First-principles data

When molybdenum incorporated on the antimony sublattice in lithium antimony hexafluoride (LiSbF<sub>6</sub>) (R-3) is calculated with r2SCAN with HSE06 band edges, the ε(+1/0) − E<sub>v</sub> is 4.38 eV, the E<sub>c</sub> − ε(+1/0) is 3.38 eV, the ε(0/-1) − E<sub>v</sub> is 6.72 eV and the E<sub>c</sub> − ε(0/-1) is 1.04 eV.
We ran band alignment in G0W0 (on r2SCAN's bands) on the (211) surface plane of indium digermanate (In<sub>2</sub>Ge<sub>2</sub>O<sub>7</sub>) (Fd-3m) (remark: a learned potential puts a cut that couldn't be used 0.15 J/m² lower) and found that its G0W0 ionization potential of the most stable surface is 8.88 eV and its surface electron affinity χ at the G_0W_0 level is 5.38 eV.
We ran r²SCAN on AlInY (P-6m2) and found that its unscreened Drude plasma frequency ħω_p is 4.50 eV, its lowest unscreened intraband plasma energy over electric-field directions is 3.89 eV, its lowest plasmon energy is 13.45 eV, its absorptance averaged over the solar spectrum in the opaque limit is 43 %, its light transmittance τ<sub>v</sub> of a 10 nm layer is 18 % and its spectral extent of optical hyperbolicity is 0.00 eV.
We ran PBEsol on a (001)-oriented La<sub>2</sub>N<sub>4</sub>W surface (Fddd) (13.1 Å thick layer) and found that its surface ionization energy is 5.06 eV.
When BiPdSr (I4<sub>1</sub>md) is calculated with r2SCAN+rVV10, the EFG V<sub>zz</sub> (Sr) is -1.26 ×10²¹ V/m², the quadrupole asymmetry parameter for strontium is 0.31, the magnitude of the Sr quadrupole coupling constant is 9.31 MHz, the highest NQR transition frequency for Sr is 1.54 MHz, the EFG V<sub>zz</sub> (Pd) is 8.36 ×10²¹ V/m² and the quadrupole asymmetry parameter for palladium is 0.04.
When Cl<sub>7</sub>Mo<sub>2</sub>N (P-1) is calculated with r2SCAN+U+rVV10, the μ_0M_s is 0.091 T.
When B<sub>2</sub>Fe<sub>7</sub>Y<sub>3</sub> (R-3m) is calculated with r²SCAN, the EFG V<sub>zz</sub> (B) is -0.23 ×10²¹ V/m², the quadrupole asymmetry parameter for boron is 0.00, the magnitude of the B quadrupole coupling constant is 0.225 MHz and the highest NQR transition frequency for B is 0.113 MHz.
When lithium incorporated on the calcium sublattice in B<sub>4</sub>CaS<sub>7</sub> (Pmn2<sub>1</sub>) (defect formation energy minimized over growth conditions) is calculated with r2SCAN with HSE06 band edges (remark: further charges may be stable), the formation energy (charge 0, Fermi level at VBM) is 1.26 eV and the formation energy (charge -1, Fermi level at VBM) is 1.85 eV.
When TiSi<sub>2</sub>(111) [Fddd]/rock-salt NiO(100) is calculated with r2SCAN+rVV10, the shortest interatomic distance across the interface is 1.77 Å and the interface dipole potential is 0.78 eV.
We ran r2SCAN+rVV10 on AsLa<sub>6</sub>Sb<sub>3</sub>Se<sub>2</sub> (C2/m) and found that its EFG V<sub>zz</sub> (As) is -1.09 ×10²¹ V/m², its quadrupole asymmetry parameter for arsenic is 0.74, its magnitude of the As quadrupole coupling constant is 8.20 MHz, its highest NQR transition frequency for As is 4.46 MHz, its EFG V<sub>zz</sub> (Se) is -1.96 ×10²¹ V/m² and its quadrupole asymmetry parameter for selenium is 0.23.
We ran r²SCAN on Ag<sub>3</sub>Co<sub>4</sub>Ir (P3m1) and found that its N(E) within ~0.2 eV of E<sub>F</sub> is 0.676 states/eV per atom, its spin polarisation near the Fermi level is -49.78 % and its largest atomic spin magnetic moment is 2.067 μB.
When La<sub>6</sub>PtTe<sub>2</sub> (P-62m) is calculated with r2SCAN+rVV10, the E_above_hull is 19 meV per atom, the crystal binding energy relative to isolated atoms is 5.16 eV atom⁻¹, the ρ is 7.68 g cm⁻³ and the formation energy with SOC is -1.098 eV atom⁻¹.
We ran PBEsol+DMFT on AlRu<sub>6</sub> (R-3) (same cell size and shape as Cu<sub>6</sub>Al) and found that its largest screened d-shell local moment in the paramagnetic phase is 0.133 μB, its max. d-shell μ<sub>inst</sub> is 1.536 μB and its effective mass enhancement is 1.209.
We ran r2SCAN+rVV10 on AsNaTe<sub>2</sub>Zr<sub>2</sub> (R-3m) and found that its EFG V<sub>zz</sub> (Na) is -0.41 ×10²¹ V/m², its quadrupole asymmetry parameter for sodium is 0.00, its magnitude of the Na quadrupole coupling constant is 1.02 MHz, its highest NQR transition frequency for Na is 0.511 MHz, its EFG V<sub>zz</sub> (Zr) is -1.58 ×10²¹ V/m² and its quadrupole asymmetry parameter for zirconium is 0.00.
We ran r2SCAN+U on CoTeO3 (Pnma) (at 300 K) and found that its force from third-order IFCs as % of that from second-order IFCs at classical thermal displacements is 15, its percentage of the inverse lifetime of heat-carrying phonons due to four-phonon collisions is 7 and its tunnelling contribution as a percentage of thermal conductivity is 12.
We ran r2SCAN+rVV10 on In6SnBi2 (Amm2) and found that its avg. Bader charge (In) is 0.18 e, its avg. Bader charge (Sn) is -0.31 e and its avg. Bader charge (Bi) is -0.38 e.